DFT results

LaPdAs [P-6m2] by r²SCAN → energy above the hull (EAH) 18 meV per atom, E<sub>coh</sub> per atom 5.01 eV atom⁻¹, DOS at E<sub>F</sub> 0.26 per eV per atom, unrenormalised electronic heat capacity coefficient 1.86 mJ/(mol K²), density ρ 7.87 g cm⁻³
GdMn<sub>2</sub>Ge<sub>2</sub> [I4/mmm] by r²SCAN → energy above the hull (EAH) 0.0 meV per atom, E<sub>coh</sub> per atom 4.22 eV atom⁻¹, DOS at E<sub>F</sub> 0.51 per eV per atom, unrenormalised electronic heat capacity coefficient 6.05 mJ/(mol K²), density ρ 7.46 g cm⁻³
RhPd<sub>2</sub>Pt<sub>2</sub> [C2/m] by PBEsol+DMFT → electronic heat capacity coefficient 26.110 mJ/(mol K²)
Ta<sub>2</sub>W<sub>3</sub>TiC<sub>6</sub> [P4mm] by PBEsol+DMFT → electronic heat capacity coefficient 10.98 mJ/(mol K²)
scheelite-type KTcO<sub>4</sub> [I4<sub>1</sub>/a] by r²SCAN → vibrational entropy at 50 K 21.6 J/(mol K), vibrational entropy at 100 K 58.2 J/(mol K), vibrational entropy at 200 K 116.4 J/(mol K), vibrational entropy at 298 K 158.4 J/(mol K), vibrational entropy at 600 K 246.6 J/(mol K), vibrational entropy at 1000 K 318.0 J/(mol K); vs experiment: standard entropy 164.78 J/(mol K) (298 K)
Ca4AsNSe [I4mm] by r²SCAN → Cv (T = 50 K) 51.8 J/(mol K), Cv (T = 100 K) 103.6 J/(mol K), Cv (T = 200 K) 144.9 J/(mol K), Cv (T = 298 K) 158.9 J/(mol K), Cv (T = 600 K) 170.1 J/(mol K), Cv (T = 1000 K) 172.9 J/(mol K)
Mg<sub>16</sub>AuAl<sub>12</sub> [Cm] by r²SCAN → energy above the hull (EAH) 14 meV per atom, E<sub>coh</sub> per atom 2.61 eV atom⁻¹, DOS at E<sub>F</sub> 0.35 per eV per atom, unrenormalised electronic heat capacity coefficient 23.8 mJ/(mol K²), density ρ 2.68 g cm⁻³, formation enthalpy with spin-orbit coupling -0.062 eV atom⁻¹
Ni<sub>2</sub>AuIn [P4/mmm] by PBEsol+DMFT → electronic heat capacity coefficient 3.424 mJ/(mol K²)
amorphous Al68Mg23Si9 oxide by r2SCAN+rVV10 (remark: a learned potential made the glass) → S<sub>vib</sub>(300 K) 1.66 k_B per atom, vibrational zero-point energy 89.4 meV per atom
Ni<sub>7</sub>PtSi<sub>8</sub> [P-1] by r²SCAN → energy above the hull (EAH) 6 meV per atom, E<sub>coh</sub> per atom 5.22 eV atom⁻¹, DOS at E<sub>F</sub> 0.27 per eV per atom, unrenormalised electronic heat capacity coefficient 10.1 mJ/(mol K²), density ρ 6.99 g cm⁻³, formation enthalpy with spin-orbit coupling -0.496 eV atom⁻¹
Ca<sub>3</sub>Mg [Cmcm] by r²SCAN → energy above the hull (EAH) 37 meV per atom, E<sub>coh</sub> per atom 2.00 eV atom⁻¹, DOS at E<sub>F</sub> 0.83 per eV per atom, unrenormalised electronic heat capacity coefficient 7.80 mJ/(mol K²), density ρ 1.58 g cm⁻³
Sr3Pb3Cu3O8Cl [Pm] by r2SCAN+U+rVV10 → energy above the hull (EAH) 22 meV per atom, DOS at E<sub>F</sub> 0.06 per eV per atom, unrenormalised electronic heat capacity coefficient 2.3 mJ/(mol K²), density ρ 7.15 g cm⁻³, formation enthalpy with spin-orbit coupling -1.737 eV atom⁻¹
Sc<sub>4</sub>Co<sub>2</sub>IrCu [R-3m] by r²SCAN → energy above the hull (EAH) 21 meV per atom, E<sub>coh</sub> per atom 5.08 eV atom⁻¹, DOS at E<sub>F</sub> 0.59 per eV per atom, unrenormalised electronic heat capacity coefficient 11.20 mJ/(mol K²), density ρ 7.01 g cm⁻³, formation enthalpy with spin-orbit coupling -0.504 eV atom⁻¹
Al<sub>2</sub>(Se<sub>2</sub>O<sub>5</sub>)(SeO<sub>3</sub>)<sub>2</sub> [Pc] by r²SCAN → Cv (T = 50 K) 46 J/(mol K), Cv (T = 100 K) 121 J/(mol K), Cv (T = 200 K) 235 J/(mol K), Cv (T = 298 K) 303 J/(mol K), Cv (T = 600 K) 382 J/(mol K), Cv (T = 1000 K) 408 J/(mol K)
Sr<sub>2</sub>Zr<sub>7</sub>O<sub>16</sub> [P-1] by PBEsol, harmonic, at constant volume → harmonic lattice specific heat at 298 K computed with the PBEsol functional 488 J/(mol K)
TaNb2Pd [P4mm] by r²SCAN → energy above the hull (EAH) 82 meV per atom, E<sub>coh</sub> per atom 6.35 eV atom⁻¹, DOS at E<sub>F</sub> 1.00 per eV per atom, unrenormalised electronic heat capacity coefficient 9.40 mJ/(mol K²), density ρ 11.39 g cm⁻³, formation enthalpy with spin-orbit coupling -0.122 eV atom⁻¹
MgFeRhPt [F-43m] by r²SCAN → energy above the hull (EAH) 80 meV per atom, E<sub>coh</sub> per atom 4.87 eV atom⁻¹, DOS at E<sub>F</sub> 0.83 per eV per atom, unrenormalised electronic heat capacity coefficient 7.84 mJ/(mol K²), density ρ 10.99 g cm⁻³, formation enthalpy with spin-orbit coupling -0.480 eV atom⁻¹
La<sub>2</sub>Au<sub>4</sub>Zn<sub>3</sub>Sn [P-4m2] by r²SCAN → energy above the hull (EAH) 40 meV per atom, E<sub>coh</sub> per atom 3.56 eV atom⁻¹, DOS at E<sub>F</sub> 0.52 per eV per atom, unrenormalised electronic heat capacity coefficient 12.3 mJ/(mol K²), density ρ 10.66 g cm⁻³, formation enthalpy with spin-orbit coupling -0.656 eV atom⁻¹
InCrF<sub>4</sub> [C2/c] by r2SCAN+U → vibrational entropy at 50 K 21.6 J/(mol K), vibrational entropy at 100 K 57.6 J/(mol K), vibrational entropy at 200 K 120.0 J/(mol K), vibrational entropy at 298 K 167.4 J/(mol K), vibrational entropy at 600 K 263.4 J/(mol K), vibrational entropy at 1000 K 337.2 J/(mol K)
BaRh(PO<sub>4</sub>)<sub>2</sub> [C2/m] by r²SCAN → Cv (T = 50 K) 36 J/(mol K), Cv (T = 100 K) 85 J/(mol K), Cv (T = 200 K) 156 J/(mol K), Cv (T = 298 K) 200 J/(mol K), Cv (T = 600 K) 262 J/(mol K), Cv (T = 1000 K) 284 J/(mol K)
Hf<sub>3</sub>Se<sub>2</sub> [I4/mmm] by r2SCAN+rVV10, harmonic → maximum phonon wavenumber at the r2SCAN level 218 cm-1, vib. entropy (298 K, r2SCAN) 183.5 J/(mol K), most negative phonon frequency with r2SCAN+rVV10 (imaginary shown as negative, 0 if no mode is imaginary) 0 cm-1
Pt2Pd8MgInGe2 [I4/mmm], +3.6% biaxial strain in the (001) plane, other dimensions held by PBEsol+DMFT → electronic heat capacity coefficient 11.68 mJ/(mol K²)
AcAuGa<sub>6</sub> [P4/mmm] by r²SCAN → energy above the hull (EAH) 0.0 meV per atom, E<sub>coh</sub> per atom 3.47 eV atom⁻¹, DOS at E<sub>F</sub> 0.22 per eV per atom, unrenormalised electronic heat capacity coefficient 4.16 mJ/(mol K²), density ρ 8.61 g cm⁻³, formation enthalpy with spin-orbit coupling -0.474 eV atom⁻¹
SrCa2Sn4 [C2/c] by r²SCAN → energy above the hull (EAH) 73 meV per atom, E<sub>coh</sub> per atom 3.33 eV atom⁻¹, DOS at E<sub>F</sub> 0.20 per eV per atom, unrenormalised electronic heat capacity coefficient 3.22 mJ/(mol K²), density ρ 4.99 g cm⁻³, formation enthalpy with spin-orbit coupling -0.615 eV atom⁻¹
Sc6ReO12 [R-3] by r²SCAN → Cv (T = 50 K) 36 J/(mol K), Cv (T = 100 K) 125 J/(mol K), Cv (T = 200 K) 277 J/(mol K), Cv (T = 298 K) 357 J/(mol K), Cv (T = 600 K) 439 J/(mol K), Cv (T = 1000 K) 460 J/(mol K)
AgCuZnSnTe4 [I-4], element: Cu by r2SCAN, harmonic, at constant volume → lattice specific heat at 298 K in the harmonic approximation (r2SCAN) 193.6 J/(mol K)
CuNi<sub>2</sub>SeS<sub>2</sub> [Cmc2<sub>1</sub>] by r²SCAN → energy above the hull (EAH) 80 meV per atom, E<sub>coh</sub> per atom 3.92 eV atom⁻¹, DOS at E<sub>F</sub> 0.61 per eV per atom, unrenormalised electronic heat capacity coefficient 8.64 mJ/(mol K²), density ρ 5.10 g cm⁻³
Th<sub>2</sub>Pd<sub>2</sub>In [P4/mbm] by r²SCAN → vibrational entropy at 50 K 43.0 J/(mol K), vibrational entropy at 100 K 107.0 J/(mol K), vibrational entropy at 200 K 186.5 J/(mol K), vibrational entropy at 298 K 235.0 J/(mol K), vibrational entropy at 600 K 321.5 J/(mol K), vibrational entropy at 1000 K 385.0 J/(mol K)
YPd<sub>7</sub>As<sub>2</sub> [I4/mmm] by r²SCAN → energy above the hull (EAH) 23 meV per atom, E<sub>coh</sub> per atom 4.46 eV atom⁻¹, DOS at E<sub>F</sub> 0.46 per eV per atom, unrenormalised electronic heat capacity coefficient 10.8 mJ/(mol K²), density ρ 9.64 g cm⁻³
Co<sub>5</sub>ZnGe<sub>3</sub> [P6<sub>3</sub>/mcm] by r²SCAN → energy above the hull (EAH) 103 meV per atom, E<sub>coh</sub> per atom 4.06 eV atom⁻¹, DOS at E<sub>F</sub> 0.44 per eV per atom, unrenormalised electronic heat capacity coefficient 9.27 mJ/(mol K²), density ρ 9.05 g cm⁻³
WCo<sub>5</sub> [Cmmm] by PBEsol+DMFT → electronic heat capacity coefficient 34.044 mJ/(mol K²)
BaRh3BAs [Cmcm] by r²SCAN → energy above the hull (EAH) 82 meV per atom, E<sub>coh</sub> per atom 5.16 eV atom⁻¹, DOS at E<sub>F</sub> 0.26 per eV per atom, unrenormalised electronic heat capacity coefficient 3.66 mJ/(mol K²), density ρ 8.26 g cm⁻³